Ca8Pt2Sb (space group C2/m) by r2SCAN meta-GGA => unscreened plasma frequency 2.14 eV, RMS Fermi velocity 3.21 ×10⁵ m/s, product of resistivity and mean free path 37.3 ×10⁻¹⁶ Ω m², ħω_p,min 1.85 eV, max. plasma freq. 2.37 eV, product of bulk resistivity and mean free path (ρ0λ) along the optimal axis 30.0 ×10⁻¹⁶ Ω m²
Sr3GaAlSn2 (space group Imm2) by r2SCAN meta-GGA => ρλ along the worst axis 245 ×10⁻¹⁶ Ω m²
K2GeSi3O9 (space group P63/m) by r2SCAN meta-GGA => hole effective mass in the ab plane 3.7 m₀, hole effective mass along c 1.9 m₀
TiCrSn4 (space group P6222) by r2SCAN meta-GGA => volume 22 Å³/atom
double perovskite Ba2LuRuO6 by r2SCAN meta-GGA => F_vib(50 K) 54 meV per atom, F_vib(100 K) 52 meV per atom, F_vib(200 K) 39 meV per atom, F_vib(298 K) 18 meV per atom, F_vib(600 K) -86 meV per atom, F_vib(1000 K) -280 meV per atom
BaCa4Te5 (space group C2/m), biaxial ε∥ = -3%, (001) plane by DFT (PBEsol) => lowest zone-centre optic mode frequency (negative when imaginary) 56.20 cm-1, orientationally averaged electronic relative permittivity εr,∞ 7.048, orientationally averaged refractive index in the long-wavelength limit 2.655
WMoS4 (space group P-6) by HSE06 hybrid DFT => calculated min. direct gap 1.85 eV; vs experiment: Mo0.5W0.5S2 (alloy, P63/mmc): smallest direct gap 1.86 eV (300 K, A exciton transition energy, exciton binding not added)
Ti2VMo (space group Fm-3m) by r2SCAN meta-GGA => volume 16 Å³/atom
AuAlS2 (space group I-42d) by PET-OMAD-S (machine-learned potential) => lowest zone-centre optic mode frequency (negative when imaginary) -41.08 cm-1
Pd9PtIn2 (space group P4/mmm) by r2SCAN meta-GGA => real relative permittivity (n² − k²) at 633 nm -10, ε2 at 633 nm 17
NiIn3O6 (space group P21/c) by r2SCAN+U => formation enthalpy -1.6 eV/atom
C10H10CdI2N10 (space group P-1) by r2SCAN+rVV10 => distance between the nearest nitrogen and hydrogen atoms 1.01 Å, distance between the nearest carbon and hydrogen atoms 1.08 Å, distance between the nearest carbon and nitrogen atoms 1.32 Å, closest N–N contact distance 1.36 Å, distance between the nearest cadmium and nitrogen atoms 2.25 Å, distance between the nearest cadmium and iodine atoms 2.73 Å
YGaAl4 (space group Immm) by r2SCAN meta-GGA => ε″ (interband, 3 eV) 16, ε″ (interband, 5 eV) 4.7
K2BeGeSe4 (space group I-4) by r2SCAN+rVV10 => calculated band gap 2.3 eV
MgTa2Ti (space group P4/mmm) by HISS+SOC => density of states within about 0.2 eV of the Fermi energy 0.606 states/eV per atom, Fermi velocity averaged over the Fermi surface 3.252 10⁵ m/s
LaOS (space group I4/mmm) by r2SCAN meta-GGA => average Bader volume of La 20.1 Å^3, average Bader volume of O 13.0 Å^3, average Bader volume of S 28.7 Å^3
BaAsS3 (space group P21/c), calculated at 600 K by r2SCAN+rVV10 => 50% thermal conductivity accumulation frequency at 100 nm grain size 29 cm-1, 90% thermal conductivity accumulation frequency at 100 nm grain size 69 cm-1
Ca4P6N12S (space group I-43m) by r2SCAN meta-GGA => rms vibrational amplitude of calcium along a single axis at T = 298 K 0.092 Å, rms vibrational amplitude of phosphorus along a single axis at T = 298 K 0.059 Å, rms vibrational amplitude of nitrogen along a single axis at T = 298 K 0.085 Å, rms vibrational amplitude of sulfur along a single axis at T = 298 K 0.099 Å
Bi2GeSe4 (space group R3m) by r2SCAN+rVV10 => bismuth phonon band centre 76 cm-1, germanium phonon band centre 117 cm-1, selenium phonon band centre 121 cm-1
CdInSbTe (space group R3m) by r2SCAN+rVV10 shifted to the HSE06 gap => RI at 589 nm (polarization ⊥ c) 3.56, n (E ∥ c, λ = 589 nm) 3.75
InAl2GaAs2P2 (space group Pmm2) by OFR2 => volume 23 Å³/atom
Sr2ScPt4Al3 (space group P-4m2) by r2SCAN meta-GGA => unscreened plasma frequency 3.95 eV, RMS Fermi velocity 5.08 ×10⁵ m/s, product of resistivity and mean free path 17.1 ×10⁻¹⁶ Ω m², ħω_p,min 2.33 eV, max. plasma freq. 4.55 eV, product of bulk resistivity and mean free path (ρ0λ) along the optimal axis 13.0 ×10⁻¹⁶ Ω m²
RbMgScCl6 (space group P-31c), at 300 K by r2SCAN+rVV10 => phonon frequency at which cumulative κ_lat reaches 50% of the total 32 cm-1, phonon frequency at which cumulative κ_lat reaches 90% of the total 141 cm-1
GeSn2S6 (space group R-3) by DFT-LDA => CBM effective mass 0.40 m₀
FeNiPt6 (space group P4/mmm) by HSE06 hybrid DFT => calculated band gap 0.0 eV
Cs2ZnSnS4 (space group C2/c) by r2SCAN+rVV10 => volume 30 Å³/atom
HfS2 (hafnium disulphide) (space group R-3m), phosphorus substitutional on sulfur (PS) by DD-RSH-CAM => charge-state transition level (-1/0) referenced to the VBM 0.83 eV, charge-state transition level (-1/0) under the CBM 1.20 eV
Au2ZnAl2 (space group Pmmn) by r2SCAN meta-GGA => L* value 82, a* coordinate in CIELAB color space -2, b* value 4, C*ab 4
Ca2MgGa3 (space group Cm) by r2SCAN meta-GGA => principal component of the electric field gradient at the magnesium site 0.90 ×10²¹ V/m², EFG asymmetry parameter η at the Mg site 0.91, Mg quadrupolar coupling constant CQ (absolute value) 4.35 MHz, position of the highest-frequency peak in the magnesium NQR spectrum 1.17 MHz
Ni3CuGe6 (space group I4/mmm) by r2SCAN meta-GGA => ρ 7.64 g/cm^3, formation energy with respect to competing phases 174 meV per atom, E_coh 4.10 eV/atom, N(EF) 0.32 per eV per atom
HfTe2 (hafnium ditelluride) (space group R-3m) by r2SCAN+rVV10 => density of states at the Fermi energy including spin-orbit interaction 0.20 per eV per atom
K2Nd2IrO7 (space group R-3c) by r2SCAN meta-GGA => average on-site force constant of K 54 N/m, average on-site force constant of Nd 195 N/m, average on-site force constant of Ir 734 N/m, average on-site force constant of O 177 N/m